* tetragonal CaMnC (P4/nmm): r²SCAN+rVV10 hull distance 44 meV/atom, crystal binding energy relative to isolated atoms 4.58 eV/atom, total density of states (TDOS) at EF 0.25 per eV per atom, band-structure Sommerfeld coefficient γ_band 1.77 mJ/(mol K²), mass density 3.66 g/cm^3
* tetragonal BiCuOS (bismuth copper oxysulfide) (P4/nmm): r²SCAN vibrational entropy at 50 K 21.2 J/(mol K), vibrational entropy at 100 K 54.0 J/(mol K), vibrational entropy at 200 K 104.0 J/(mol K), vibrational entropy at 298 K 138.8 J/(mol K), vibrational entropy at 600 K 204.8 J/(mol K), vibrational entropy at 1000 K 255.2 J/(mol K)
* monoclinic Ce6PSe3S2 (C2/m): r²SCAN hull distance 0.0 meV/atom, crystal binding energy relative to isolated atoms 5.58 eV/atom, total density of states (TDOS) at EF 0.68 per eV per atom, band-structure Sommerfeld coefficient γ_band 19.2 mJ/(mol K²), mass density 6.16 g/cm^3
* orthorhombic TaMnCoIr (Pmmm): r²SCAN hull distance 63 meV/atom, crystal binding energy relative to isolated atoms 6.14 eV/atom, total density of states (TDOS) at EF 0.44 per eV per atom, band-structure Sommerfeld coefficient γ_band 4.12 mJ/(mol K²), mass density 13.97 g/cm^3, formation energy per atom including spin-orbit coupling -0.385 eV/atom
* SrPdIn3 (Pnma): r²SCAN hull distance 27 meV/atom, crystal binding energy relative to isolated atoms 3.21 eV/atom, total density of states (TDOS) at EF 0.37 per eV per atom, band-structure Sommerfeld coefficient γ_band 4.40 mJ/(mol K²), mass density 7.15 g/cm^3
* amorphous Co53B26Fe21: r²SCAN (remark: a learned potential made the glass) vibrational contribution to the entropy at 300 K 2.86 k_B per atom, zero-point energy 52.3 meV/atom
* tetragonal Sr2CuAu3Al4 (P-4m2): r²SCAN hull distance 31 meV/atom, crystal binding energy relative to isolated atoms 3.80 eV/atom, total density of states (TDOS) at EF 0.46 per eV per atom, band-structure Sommerfeld coefficient γ_band 11.0 mJ/(mol K²), mass density 7.50 g/cm^3, formation energy per atom including spin-orbit coupling -0.616 eV/atom
* orthorhombic Cs2CuPdO4 (Amm2): r²SCAN+U hull distance 61 meV/atom, total density of states (TDOS) at EF 0.67 per eV per atom, band-structure Sommerfeld coefficient γ_band 12.64 mJ/(mol K²), mass density 4.50 g/cm^3
* rhombohedral Ag3TaSe3S (R3m): r²SCAN+rVV10 heat capacity Cv at 50 K 81.6 J/(mol K), heat capacity Cv at 100 K 137.6 J/(mol K), heat capacity Cv at 200 K 177.6 J/(mol K), heat capacity Cv at 298 K 188.8 J/(mol K), heat capacity Cv at 600 K 196.8 J/(mol K), heat capacity Cv at 1000 K 198.4 J/(mol K)
* hexagonal HfTiB4 (P6/mmm): GGA-PBEsol lowest zone-center optical phonon frequency (negative if imaginary) 228.7 cm-1, mean linear expansion coefficient α at 300 K 4.695 ppm/K, CTE perpendicular to c at 300 K 3.774 ppm/K, CTE ∥ c at 300 K 6.538 ppm/K, Grüneisen γ(300 K) 1.320, heat capacity at 300 K under constant pressure 92.34 J/(mol K)
* Ag3As (I4/mmm): r²SCAN hull distance 102 meV/atom, crystal binding energy relative to isolated atoms 2.77 eV/atom, total density of states (TDOS) at EF 0.26 per eV per atom, band-structure Sommerfeld coefficient γ_band 2.44 mJ/(mol K²), mass density 9.29 g/cm^3
* orthorhombic Ba2SnBi2 (Immm): r²SCAN+rVV10 hull distance 42 meV/atom, crystal binding energy relative to isolated atoms 3.48 eV/atom, total density of states (TDOS) at EF 0.45 per eV per atom, band-structure Sommerfeld coefficient γ_band 5.35 mJ/(mol K²), mass density 7.16 g/cm^3, formation energy per atom including spin-orbit coupling -0.874 eV/atom